formula	space group	theory	remark	result
GeSi3O8	C2	SevenNet-0 (machine-learned potential)	-	unit-cell volume 368.8 Å³; number of formula units Z 2
iron	Fm-3m	EAM (force field)	-	volume of the conventional unit cell (4 atoms) 48.96 Å³; volume per atom 12.24 Å³
magnesium zinc oxide MgZnO2	P3m1	PW91	-	volume of the unit cell 49.17 Å³; number of formula units Z 1
gold indium aluminum selenide Au2InAlSe4	I-4	r2SCAN+rVV10	-	unit cell volume (16 atoms) 408.3 Å³
CaLaIn2 intermetallic	P4/mmm	DFT (r2SCAN)	-	volume of the unit cell 118.4 Å³; number of formula units Z 1
suredaite (PbSnS3)	-	DFT (PBE)	-	cell volume (20 atoms) 503.3 Å³
CrGeS3	R-3	DFT (PBE)	-	cell volume (hexagonal axes) 671.1 Å³; number of formula units Z 6
cesium manganese gallium oxide CsMn2GaO6	Cmcm	r2SCAN+U	-	unit cell volume (Z = 4) 618.8 Å³; volume per atom 15.47 Å³
Cu2ZnSiSSe3	Cm	hybrid DFT (HSE06)	-	volume of the conventional unit cell (16 atoms) 330.2 Å³
LiHfPd6 intermetallic	P4/mmm	DFT (r2SCAN)	-	unit cell volume (8 atoms) 121.5 Å³
MoCo2 intermetallic	Cmcm	SevenNet-l3i5 (machine-learned potential)	-	conventional cell volume 146.9 Å³; number of formula units Z 4
Zr3AgAu5Al3 intermetallic	Imm2	HSEsol+SOC	-	unit cell volume 421.3 Å³; number of atoms in the cell 24
LaOBiS2	P4/nmm	PBE+D3(BJ)	-	unit-cell volume 224.6 Å³; number of atoms in the cell 10
HfNi4P2	P42/mnm	DFT (PBEsol)	-	conventional cell volume 164.8 Å³; number of atoms in the cell 14
tantalum telluride Ta9Te4	R-3m	r2SCAN+rVV10	-	unit-cell volume (hexagonal axes, Z = 3) 905.6 Å³
beryllium zinc sulfide BeZn3S4	P3m1	PET-OMAD-S+D3(BJ) (machine-learned potential)	-	unit cell volume 139.8 Å³; number of atoms in the cell 8; volume per atom 17.47 Å³
bismuth nickel sulfide Bi2NiS5	P2/m	r2SCAN+rVV10	-	cell volume (64 atoms) 1420 Å³; volume per atom 22.18 Å³
In2STe2	Cc	DFT (PBEsol)	-	unit cell volume 650.8 Å³; number of atoms in the cell 20
barium magnesium platinum silicide BaMgPtSi2	P4/nmm	DFT (r2SCAN)	-	unit cell volume 215.6 Å³; number of formula units Z 2
rock-salt SrTe	Fm-3m	WC	-	unit cell volume 288.9 Å³; number of atoms in the cell 8; volume per atom 36.12 Å³
In3P2As	P-3m1	DFT (PBEsol)	-	unit cell volume (Z = 1) 126.4 Å³; volume per atom 21.07 Å³
indium aluminum nitride In5AlN6	P31m	DFT (r2SCAN)	-	conventional cell volume 175.0 Å³; number of atoms in the cell 12; volume per atom 14.58 Å³
SnBr2	Pnma	rev-vdW-DF2	-	cell volume (12 atoms) 367.0 Å³
lanthanum magnesium zinc nitride LaMg2ZnN3	P63/mmc	DFT (r2SCAN)	-	unit cell volume 196.3 Å³; number of formula units Z 2; volume per atom 14.02 Å³
bismuth scandium indium oxide Bi2ScInO6	R3	DFT (r2SCAN)	-	unit cell volume (hexagonal axes) 424.2 Å³; number of atoms in the cell 30
thallium vanadium bromide TlVBr6	F-43m	DFT (r2SCAN)	-	unit cell volume 1064 Å³; number of formula units Z 4
SrMn4Al8 intermetallic	I4/mmm	DFT (r2SCAN)	-	conventional cell volume (Z = 2) 429.8 Å³; volume per atom 16.53 Å³
YTaO4	P-4m2	DFT (PBEsol)	-	volume of the unit cell (Z = 1) 67.56 Å³
barium calcium manganese oxide BaCaMnO4	I4mm	MACE-MPA-0 (machine-learned potential)	-	conventional cell volume 196.9 Å³; number of atoms in the cell 14
Sc2GeSe4	C2/m	DFT (r2SCAN)	-	conventional cell volume 343.5 Å³; number of atoms in the cell 14
BiVO2(SeO3)2	P21/c	DFT (PBE)	it relaxed far from the starting structure	cell volume 1455 Å³; number of formula units Z 8
rock-salt GeS	Fm-3m	DFT (r2SCAN)	-	volume of the unit cell (8 atoms) 156.6 Å³; volume per atom 19.57 Å³